With DFT (r2SCAN), we obtain for Ba2LaNbO6 [Fm-3m] a cell volume V (Z = 4) of 659.4 Å³ and a volume per atom of 16.49 Å³.

Calculations on Sc2RhAs2 [P63/mmc] with DFT (r2SCAN) yield a cell volume V of 182.1 Å³ and a number of atoms in the cell of 10.

Calculations on BaSrV2O6 [P4/mmm, No. 123] with PET-OMat-S (machine-learned potential) yield a cell volume V of 124.1 Å³ and a number of formula units Z of 1.

With DFT (LDA), we obtain for CuNiRh4S8 [F-43m] a cell volume V of 890.5 Å³ and a number of atoms in the cell of 56.

With DFT (r2SCAN), we obtain for zircon DyVO4 a cell volume V (Z = 4) of 321.7 Å³ and a volume per atom of 13.40 Å³.

Calculations on CaF2-type PtIn2 with PET-MAD-S 1.6 (machine-learned potential) yield a cell volume V of 263.1 Å³ and a number of atoms in the cell of 12.

With DFT (r2SCAN), we obtain for Ni3Ga [Pm-3m, No. 221] a cell volume V (Z = 1) of 44.41 Å³.

With vdW-DF2, we obtain for NbTaSeTe3 [P3m1, No. 156] a cell volume V of 182.5 Å³ and a number of formula units Z of 1.

With DFT (r2SCAN), we obtain for Ga4PAs3 [R3m] a cell volume V (hexagonal axes) of 530.4 Å³ and a number of atoms in the cell of 24.

With hybrid DFT (HSE06), we obtain for Hf2AlSiGe [Imm2, No. 44] a cell volume V (Z = 2) of 172.1 Å³.

With HSE12s, we obtain for EuGe2 [I4/mmm, No. 139] a cell volume V (6 atoms) of 171.4 Å³.

Calculations on Nb8CuCd [P4mm, No. 99] with DFT (r2SCAN) yield a cell volume V of 176.9 Å³ and a number of atoms in the cell of 10.

Calculations on B2 MgAg [Pm-3m] with DFT (LDA) yield a cell volume V (Z = 1) of 34.64 Å³.

Calculations on Ir3AgCu4 [Cm, No. 8] with DFT-PBEsol yield a cell volume V (Z = 2) of 211.8 Å³ and a volume per atom of 13.24 Å³.

With DFT (r2SCAN), we obtain for Lu2MoO6 [I-42m] a cell volume V (18 atoms) of 244.4 Å³.

With DFT-PBE, we obtain for PtAg3 [P2/m, No. 10] a cell volume V (4 atoms) of 68.83 Å³.

With DFT-PBEsol, we obtain for ThCr2Si2-type BaNi2As2 a cell volume V (10 atoms) of 193.0 Å³.

Calculations on C20H20N6NiO10 [P-1, No. 2] with r2SCAN+rVV10 yield a cell volume V (57 atoms) of 523.8 Å³.

Calculations on LiIrS2 [R-3m, No. 166] with DFT-PBEsol yield a cell volume V (hexagonal axes) of 188.7 Å³ and a number of atoms in the cell of 12.

With DFT-PBEsol, we obtain for AuGaS2 [I-42d, No. 122] (remark: doubtful) a cell volume V (16 atoms) of 331.6 Å³.

Calculations on Ni2SnIn [P4/mmm, No. 123] with SevenNet-l3i5 (machine-learned potential) yield a cell volume V of 63.73 Å³ and a number of atoms in the cell of 4.

Calculations on Tl2MnBr4 [P2_1/m, No. 11] with r2SCAN+U+rVV10 yield a cell volume V of 460.9 Å³, a number of atoms in the cell of 14 and a volume per atom of 32.92 Å³.

Calculations on PrYO3 [Pnma] with r2SCAN+U yield a cell volume V of 301.4 Å³ and a number of atoms in the cell of 20.

Calculations on TaZn7 [Fm-3m, No. 225] with HSEsol yield a cell volume V (32 atoms) of 471.1 Å³.